Computed values

Compound & Symmetry & Theory & Result \\
\hline
gamma-silver iodide & - & revPBE+D3 & cell volume V 271.9 Å³; number of atoms in the cell 8 \\
GaGePt$_{6}$ & I$\bar{4}$2m, No. 121 & r²SCAN & volume of the unit cell (16 atoms) 241.9 Å³ \\
Cd3Hg2Se5 & R3m & Stillinger-Weber (force field) & unit cell volume (hexagonal axes) 836.0 Å³; number of formula units Z 3 \\
InIrO$_{4}$ & P2$_{1}$/c, No. 14 & r²SCAN & unit cell volume 140.6 Å³; number of atoms in the cell 12 \\
Ba$_{2}$Bi$_{2}$CsO$_{7}$ & I4mm, No. 107 & r²SCAN & unit cell volume 423.6 Å³; number of atoms in the cell 24 \\
Co2LiGe & P4/mmm & r²SCAN & volume of the unit cell (Z = 1) 43.87 Å³ \\
MgO$_{4}$Zn$_{3}$ & P$\bar{4}$3m, No. 215 & PBEsol+D3(BJ) & unit cell volume 93.15 Å³; number of formula units Z 1 \\
SrTaO3 & Imma & r²SCAN & unit cell volume (20 atoms) 261.4 Å³ \\
germanium-IV & - & r²SCAN & conventional cell volume (16 atoms) 338.8 Å³; volume per atom 21.17 Å³ \\
BiILi$_{2}$O$_{5}$ & P$\bar{1}$, No. 2 & r²SCAN & unit cell volume (72 atoms) 967.0 Å³; volume per atom 13.43 Å³ \\
LaSiO & C2/m & SevenNet-0 (machine-learned potential) & volume of the conventional unit cell (12 atoms) 244.8 Å³; volume per atom 20.40 Å³ \\
F$_{2}$OPt & Pca2$_{1}$, No. 29 & r²SCAN+rVV10 & cell volume V (Z = 4) 180.8 Å³ \\